Calculated properties

| Crystal | Symmetry | Method | Result |
|---|---|---|---|
| K4VF6 (potassium vanadium fluoride) | #167 | r²SCAN+U | avg. spin mag. moment per V (own + induced) 3 μB |
| La11Pd4Ge6 (lanthanum palladium germanide) | #12 | r2SCAN | ρ × λ (worst axis) 120 ×10⁻¹⁶ Ω m² |